Boltzmann equation in the hybrid HSE06 predicts that AlAsO₄ (Cmmm, #65) (temperature: 300) has a HSE06-BTE ⟨κ_l⟩ at 300 K of 49.84 W m⁻¹ K⁻¹, a smallest principal value of the HSE06 BTE lattice thermal conductivity tensor at 300 K of 25.90 W m⁻¹ K⁻¹, a κ_L,max/κ_L,min at 300 K (HSE06, BTE) of 2.70, an average phonon linewidth-to-frequency ratio at 300 K from the Boltzmann transport equation with HSE06 of 0.84 % and a fractional contribution of the wave-like channel to κ_ph at T = 300 K (BTE, HSE06 force constants) of 0.68 %. Boltzmann equation in the hybrid HSE06+D3 gives PbS₂ (P6₃mc, #186) (temperature: 300) a HSE06-BTE ⟨κ_l⟩ at 300 K of 4.17 W m⁻¹ K⁻¹, a smallest principal value of the HSE06 BTE lattice thermal conductivity tensor at 300 K of 1.74 W m⁻¹ K⁻¹, a κ_L,max/κ_L,min at 300 K (HSE06, BTE) of 3.08, an average phonon linewidth-to-frequency ratio at 300 K from the Boltzmann transport equation with HSE06 of 3.64 % and a fractional contribution of the wave-like channel to κ_ph at T = 300 K (BTE, HSE06 force constants) of 3.04 %. Boltzmann equation in the hybrid HSE06 gives Sc6IrO12 (R-3) (temperature: 300) (remark: without scattering by spins) a HSE06-BTE ⟨κ_l⟩ at 300 K of 6.48 W m⁻¹ K⁻¹, a smallest principal value of the HSE06 BTE lattice thermal conductivity tensor at 300 K of 5.98 W m⁻¹ K⁻¹ and a κ_L,max/κ_L,min at 300 K (HSE06, BTE) of 1.25. Boltzmann equation in the hybrid HSE06 predicts that CaHgO₂ (R-3m, #166) (temperature: 300) has a HSE06-BTE ⟨κ_l⟩ at 300 K of 13.92 W m⁻¹ K⁻¹, a smallest principal value of the HSE06 BTE lattice thermal conductivity tensor at 300 K of 11.66 W m⁻¹ K⁻¹, a κ_L,max/κ_L,min at 300 K (HSE06, BTE) of 1.58, an average phonon linewidth-to-frequency ratio at 300 K from the Boltzmann transport equation with HSE06 of 2.10 % and a fractional contribution of the wave-like channel to κ_ph at T = 300 K (BTE, HSE06 force constants) of 1.23 %.